InCrSe3 [Cmc21] by r²SCAN+rVV10 → unit-cell volume 474.8 Å³, number of formula units Z 4
LiSbS2 [#166] by PET-MAD-S 1.6 (machine-learned potential) → unit-cell volume (hexagonal axes) 244.4 Å³, number of formula units Z 3
CrB-type NdPt by DFT (PBE) → volume of the unit cell 195.8 Å³, number of formula units Z 4
magnesium beryllium telluride (Mg3BeTe4) [#215] by BLYP → cell volume V 260.4 Å³, number of formula units Z 1
nickel silver telluride (NiAgTe) [#129] by HSE06 hybrid DFT → unit cell volume 111.0 Å³, number of formula units Z 2
Pb5C3Ge2 [#156] by PET-MAD-S 1.6 (machine-learned potential) → unit cell volume 238.8 Å³, number of atoms in the cell 10
LiMg2Ga intermetallic [#225] by PBE+D3 → unit cell volume (16 atoms) 290.9 Å³
ordered Ga1.5Al0.5O3 [#8] by PET-MAD-S 1.6+D3(BJ) (machine-learned potential) → unit cell volume 201.9 Å³, number of atoms in the cell 20
Fe3O2Br5 [#5] by r²SCAN+U+rVV10 → volume of the unit cell 576.8 Å³, number of atoms in the cell 20
lead platinum iodide (Pb2PtI6) [#14] by r²SCAN+rVV10 → unit cell volume 699.7 Å³, number of atoms in the cell 18
LuCu4Ag [F-43m] by DFT-LDA → cell volume 325.7 Å³, number of atoms in the cell 24
γ-P3N5 [Imm2] by PET-OMat-S (machine-learned potential) → unit-cell volume (Z = 2) 154.7 Å³, volume per atom 9.670 Å³
tin mercury selenide (SnHgSe2) [#115] by DFT (PBEsol) → unit cell volume 131.0 Å³, number of atoms in the cell 4, volume per atom 32.75 Å³
silver aluminum sulfide (AgAlS2) [#160] by DFT (PBEsol) → unit-cell volume (hexagonal axes) 215.7 Å³, number of atoms in the cell 12, volume per atom 17.98 Å³
sodium yttrium indium iodide (Na2YInI6) [#146] by SCAN+rVV10 → cell volume (hexagonal axes, Z = 3) 1197 Å³
Hf4N [Cmmm] by HISS → unit cell volume 185.9 Å³, number of atoms in the cell 10, volume per atom 18.59 Å³
hexagonal Laves phase CaMg2 by r2SCAN meta-GGA → unit cell volume 339.2 Å³, number of formula units Z 4
GaAl3Sb4 [Cc] by r2SCAN meta-GGA → cell volume 940.7 Å³, number of atoms in the cell 32, volume per atom 29.40 Å³
cesium yttrium manganese selenide (CsYMnSe3) [#63] by r²SCAN+rVV10 → volume of the conventional unit cell (Z = 4) 724.3 Å³, volume per atom 30.18 Å³
strontium aluminum gallium selenide (Sr2Al3GaSe8) [#6] by DFT (PBEsol) → cell volume V 365.4 Å³, number of formula units Z 1, volume per atom 26.10 Å³
radium copper oxide (RaCu2O3) [#65] by r²SCAN+U → cell volume 190.4 Å³, number of atoms in the cell 12
La2Ti2O7 [Cmc21] by HSE06 hybrid DFT → unit cell volume 555.7 Å³, number of atoms in the cell 44
cubic NpPd3 by r2SCAN meta-GGA → cell volume V (4 atoms) 70.68 Å³
Cu2CdSiS4 [Pmn21] by HSE06 hybrid DFT → unit cell volume 311.4 Å³, number of formula units Z 2
K7BaFe8Se8S8 [#115] by r²SCAN+rVV10 → unit cell volume (Z = 1) 756.2 Å³
sodium molybdenum indium fluoride (NaMoIn2F6) [#225] by r2SCAN meta-GGA → unit-cell volume 632.2 Å³, number of atoms in the cell 40
BiAsO3 [P21/m] by HSE06 hybrid DFT → volume of the conventional unit cell 152.5 Å³, number of formula units Z 2, volume per atom 15.25 Å³
half-Heusler ScNiBi by PET-OMat-S (machine-learned potential) → unit-cell volume (Z = 4) 244.1 Å³, volume per atom 20.34 Å³
tantalum carbide (TaC) [#194] by DFT (PBEsol) → unit cell volume 131.2 Å³, number of atoms in the cell 12
ordered Ge0.5SiSn0.5C [#8] by DFT (PBEsol) → cell volume V 181.4 Å³, number of atoms in the cell 12
MnRh5Cu2 intermetallic [#139] by HSE06 hybrid DFT → cell volume 214.2 Å³, number of atoms in the cell 16
Sr8O7 [Cmme] by r²SCAN+rVV10 → unit cell volume 2240 Å³, number of formula units Z 8, volume per atom 18.67 Å³